Calculated properties

When MgS₂ [Pa3̄, #205] is calculated with r2SCAN, the Fröhlich coupling constant α for electrons is 1.28, the electron polaron binding energy is 57 meV, the m*_pol (electron) is 1.0 m_e, the dimensionless Fröhlich hole–phonon coupling constant is 1.74, the polaronic binding energy of a hole is 78 meV and the mean LO phonon frequency ω_LO is 44 meV.
When CsHoZnSe₃ [Cmcm, #63] is calculated with r2SCAN+rVV10 and r2SCAN, the Fröhlich coupling constant α for electrons is 2.11, the electron polaron binding energy is 46 meV, the m*_pol (electron) is 0.93 m_e, the dimensionless Fröhlich hole–phonon coupling constant is 2.25, the polaronic binding energy of a hole is 49 meV and the m* (hole polaron) is 1.1 m_e.
We ran r2SCAN on BiRhF6 [R-3] and found that its Fröhlich coupling constant α for electrons is 3.71, its electron polaron binding energy is 187 meV, its m*_pol (electron) is 3.0 m_e, its dimensionless Fröhlich hole–phonon coupling constant is 5.97 and its mean LO phonon frequency ω_LO is 48 meV.
When benitoite-type KCaP₃O₉ is calculated with r2SCAN, the Fröhlich coupling constant α for electrons is 2.87, the electron polaron binding energy is 176 meV, the m*_pol (electron) is 0.99 m_e, the dimensionless Fröhlich hole–phonon coupling constant is 9.04 and the mean LO phonon frequency ω_LO is 59 meV.
We ran r2SCAN on double perovskite barium zinc tungstate and found that its Fröhlich coupling constant α for electrons is 3.58, its electron polaron binding energy is 241 meV, its m*_pol (electron) is 3.7 m_e, its dimensionless Fröhlich hole–phonon coupling constant is 3.07, its polaronic binding energy of a hole is 205 meV and its mean LO phonon frequency ω_LO is 64 meV.
When monoclinic double perovskite Sr₂HoNbO₆ is calculated with r2SCAN, the Fröhlich coupling constant α for electrons is 2.79, the electron polaron binding energy is 204 meV and the mean LO phonon frequency ω_LO is 71 meV.
When GaTiSbO₆ [P4₂nm, #102] is calculated with r2SCAN, the Fröhlich coupling constant α for electrons is 2.29, the electron polaron binding energy is 197 meV, the m*_pol (electron) is 1.8 m_e, the dimensionless Fröhlich hole–phonon coupling constant is 2.58, the polaronic binding energy of a hole is 224 meV and the m* (hole polaron) is 2.6 m_e.
When SrBi₃CuS₆ [Pmc2₁, #26] is calculated with r2SCAN, the Fröhlich coupling constant α for electrons is 1.35, the electron polaron binding energy is 34 meV, the m*_pol (electron) is 0.55 m_e and the mean LO phonon frequency ω_LO is 25 meV.
When Zn₂Ge₃O₈ [C2/m, #12] is calculated with r2SCAN, the Fröhlich coupling constant α for electrons is 1.34, the electron polaron binding energy is 99 meV, the m*_pol (electron) is 0.37 m_e, the dimensionless Fröhlich hole–phonon coupling constant is 3.92, the polaronic binding energy of a hole is 301 meV and the mean LO phonon frequency ω_LO is 73 meV.
When Ca₁₀(PO₄)₆Se [P3̄, #147] is calculated with r2SCAN, the Fröhlich coupling constant α for electrons is 4.56, the electron polaron binding energy is 223 meV, the m*_pol (electron) is 2.9 m_e, the dimensionless Fröhlich hole–phonon coupling constant is 15.6 and the mean LO phonon frequency ω_LO is 46 meV.
When MgZnS₂ [Cm, #8] is calculated with r2SCAN, the Fröhlich coupling constant α for electrons is 0.724, the electron polaron binding energy is 34 meV, the m*_pol (electron) is 0.27 m_e, the dimensionless Fröhlich hole–phonon coupling constant is 1.63, the polaronic binding energy of a hole is 78 meV and the m* (hole polaron) is 1.6 m_e.
When Mg2GeO4 [Imma] is calculated with r2SCAN, the Fröhlich coupling constant α for electrons is 1.57, the electron polaron binding energy is 130 meV, the m*_pol (electron) is 0.46 m_e, the dimensionless Fröhlich hole–phonon coupling constant is 5.15, the polaronic binding energy of a hole is 451 meV and the mean LO phonon frequency ω_LO is 81 meV.